According to WC, Ca2RuIrGaSi (Pmm2) (+2.25% shear strain between [010] and [100]) has a density of states within about 0.2 eV of the Fermi energy of 0.304 states/eV per atom.

At the v2-sregTM level, a (100)-oriented surface of BaAuIn₃ (I4mm, #107) (7.1 Å thick film) (remark: doubtful) shows a density of states within about 0.2 eV of the Fermi energy of 0.564 states/eV per atom.